First-principles data

r²SCAN+rVV10, harmonic run on hexagonal Tl2S [P6_3/mmc] finished: minimum optical phonon frequency at q = 0 (r2SCAN, imaginary given as negative) = 17 cm-1, maximum Γ-point phonon frequency ω_max (r²SCAN, no non-analytic term correction) = 253 cm-1, lowest phonon frequency at cell-doubling wave vectors from r2SCAN (negative values denote imaginary modes) = -29 cm-1, largest imaginary phonon frequency (r2SCAN, given as negative, 0 if none) = -29 cm-1, upper limit of the r2SCAN phonon spectrum = 257 cm-1
r²SCAN, harmonic run on Ca2Cd15Al2Si6O32 [P-1] finished: minimum optical phonon frequency at q = 0 (r2SCAN, imaginary given as negative) = 41 cm-1, maximum Γ-point phonon frequency ω_max (r²SCAN, no non-analytic term correction) = 934 cm-1, lowest phonon frequency at cell-doubling wave vectors from r2SCAN (negative values denote imaginary modes) = 33 cm-1, largest imaginary phonon frequency (r2SCAN, given as negative, 0 if none) = 0 cm-1, upper limit of the r2SCAN phonon spectrum = 967 cm-1, first moment of the normalized r2SCAN phonon density of states = 369 cm-1
r²SCAN, harmonic run on tetragonal Sr3Ta2O7 [I4/mmm] finished: minimum optical phonon frequency at q = 0 (r2SCAN, imaginary given as negative) = 70 cm-1, maximum Γ-point phonon frequency ω_max (r²SCAN, no non-analytic term correction) = 644 cm-1, lowest phonon frequency at cell-doubling wave vectors from r2SCAN (negative values denote imaginary modes) = -26 cm-1, largest imaginary phonon frequency (r2SCAN, given as negative, 0 if none) = -26 cm-1, upper limit of the r2SCAN phonon spectrum = 777 cm-1
r²SCAN, harmonic run on tetragonal YTaGe [P4/nmm] finished: minimum optical phonon frequency at q = 0 (r2SCAN, imaginary given as negative) = 117 cm-1, maximum Γ-point phonon frequency ω_max (r²SCAN, no non-analytic term correction) = 217 cm-1, lowest phonon frequency at cell-doubling wave vectors from r2SCAN (negative values denote imaginary modes) = 45 cm-1, largest imaginary phonon frequency (r2SCAN, given as negative, 0 if none) = 0 cm-1, upper limit of the r2SCAN phonon spectrum = 220 cm-1, first moment of the normalized r2SCAN phonon density of states = 155 cm-1
r²SCAN+rVV10, harmonic run on monoclinic Rb2Sb4S7 [P2_1/c] finished: minimum optical phonon frequency at q = 0 (r2SCAN, imaginary given as negative) = -25 cm-1, maximum Γ-point phonon frequency ω_max (r²SCAN, no non-analytic term correction) = 349 cm-1, lowest phonon frequency at cell-doubling wave vectors from r2SCAN (negative values denote imaginary modes) = -37 cm-1, largest imaginary phonon frequency (r2SCAN, given as negative, 0 if none) = -37 cm-1, upper limit of the r2SCAN phonon spectrum = 351 cm-1
r²SCAN, harmonic run on Zr6CO2 [P-31m] finished: minimum optical phonon frequency at q = 0 (r2SCAN, imaginary given as negative) = 115 cm-1, maximum Γ-point phonon frequency ω_max (r²SCAN, no non-analytic term correction) = 537 cm-1, lowest phonon frequency at cell-doubling wave vectors from r2SCAN (negative values denote imaginary modes) = 80 cm-1, largest imaginary phonon frequency (r2SCAN, given as negative, 0 if none) = 0 cm-1, upper limit of the r2SCAN phonon spectrum = 538 cm-1, first moment of the normalized r2SCAN phonon density of states = 246 cm-1
r²SCAN, harmonic run on cubic Cd2Zn [Fm-3m] finished: minimum optical phonon frequency at q = 0 (r2SCAN, imaginary given as negative) = 97 cm-1, maximum Γ-point phonon frequency ω_max (r²SCAN, no non-analytic term correction) = 149 cm-1, lowest phonon frequency at cell-doubling wave vectors from r2SCAN (negative values denote imaginary modes) = 37 cm-1, largest imaginary phonon frequency (r2SCAN, given as negative, 0 if none) = 0 cm-1, upper limit of the r2SCAN phonon spectrum = 167 cm-1, first moment of the normalized r2SCAN phonon density of states = 98 cm-1
r²SCAN+rVV10, harmonic run on monoclinic HfGe2MoTe3O2F16 [C2] finished: minimum optical phonon frequency at q = 0 (r2SCAN, imaginary given as negative) = 15 cm-1, maximum Γ-point phonon frequency ω_max (r²SCAN, no non-analytic term correction) = 1013 cm-1, lowest phonon frequency at cell-doubling wave vectors from r2SCAN (negative values denote imaginary modes) = 12 cm-1, largest imaginary phonon frequency (r2SCAN, given as negative, 0 if none) = 0 cm-1, upper limit of the r2SCAN phonon spectrum = 1019 cm-1, first moment of the normalized r2SCAN phonon density of states = 294 cm-1
r²SCAN, harmonic run on Li4Si2H [Cmmm] finished: minimum optical phonon frequency at q = 0 (r2SCAN, imaginary given as negative) = 154 cm-1, maximum Γ-point phonon frequency ω_max (r²SCAN, no non-analytic term correction) = 1058 cm-1, lowest phonon frequency at cell-doubling wave vectors from r2SCAN (negative values denote imaginary modes) = -60 cm-1, largest imaginary phonon frequency (r2SCAN, given as negative, 0 if none) = -60 cm-1, upper limit of the r2SCAN phonon spectrum = 1084 cm-1